Computed values

r2SCAN run on CaYGa (P63/mmc) finished: bare plasma frequency ωpl = 1.45 eV, rms electron group velocity at EF = 4.21 ×10⁵ m/s, figure of merit ρ0λ = 103 ×10⁻¹⁶ Ω m², minimum unscreened plasma frequency = 1.28 eV, ħω_p (max) = 1.74 eV, figure of merit ρλ along the optimal transport axis = 72.8 ×10⁻¹⁶ Ω m²
r2SCAN run on InGa2N3 (Cc) finished: one-dimensional r.m.s. amplitude of vibration of indium atoms at 0 K = 0.033 Å, one-dimensional r.m.s. amplitude of vibration of gallium atoms at 0 K = 0.036 Å, one-dimensional r.m.s. amplitude of vibration of nitrogen atoms at 0 K = 0.050 Å
OFR2 run on PtPd6Cu (P4/mmm) finished: DOS within ~0.2 eV of EF = 1.712 states/eV per atom
r2SCAN+rVV10 with HSE06 band edges run on La2Zr2O7(110) (Fd-3m)/TbNiSb(110) (F-43m) heterojunction (remark: 4f levels left out) finished: hole barrier from La2Zr2O7 into TbNiSb = -3.85 eV, electron barrier from TbNiSb into La2Zr2O7 = 1.25 eV
r2SCAN with HSE06 band edges run on Rb2BaCr2O8 (R-3m), vacant O site, site 6c at 0 0 0.33, in the growth that favours it most (remark: further charges may be stable) finished: energy of formation for net charge +2 with the electron chemical potential at the VBM = -4.63 eV, energy of formation for net charge +1 with the electron chemical potential at the VBM = -1.84 eV, energy of formation for net charge 0 with the electron chemical potential at the VBM = 1.74 eV
HSE06 run on α-quartz silica (P3221), complex of Ga substituting for Si and S substituting for O finished: complex binding energy (isolated defects minus complex) for Ga_Si• + S_O• → (Ga_Si–S_O)•• = 4.00 eV, complex binding energy (isolated defects minus complex) for Ga_Si× + S_O• → (Ga_Si–S_O)• = 2.80 eV, complex binding energy (isolated defects minus complex) for Ga_Si′ + S_O• → (Ga_Si–S_O)× = 2.03 eV, complex binding energy (isolated defects minus complex) for Ga_Si′ + S_O× → (Ga_Si–S_O)′ = 0.72 eV
r2SCAN+rVV10 run on Rb2MnSc2Se6 (C2/m) finished: ΔHf = -1.51 eV atom⁻¹
r2SCAN run on Zr2AuIn (P4/mmm) finished: bulk modulus = 117 GPa
r2SCAN run on Ca2Pt2In (Immm) finished: ρ × λ (worst axis) = 25.2 ×10⁻¹⁶ Ω m²
r2SCAN run on Sr2SmCu2GaO7 (Ima2) finished: elastic tensor component C11 = 188 GPa, elastic tensor component C12 = 79.1 GPa, elastic tensor component C13 = 73.1 GPa, elastic tensor component C22 = 231 GPa, elastic tensor component C23 = 86.3 GPa, elastic tensor component C33 = 255 GPa
r2SCAN run on PdPt2As (Cmcm) finished: minimum palladium–arsenic bond distance d_min = 2.42 Å, minimum platinum–arsenic bond distance d_min = 2.43 Å
WC run on NiAgCuAl (Pmmm) finished: DOS within ~0.2 eV of EF = 0.427 states/eV per atom, avg. Fermi velocity vF = 5.858 10⁵ m/s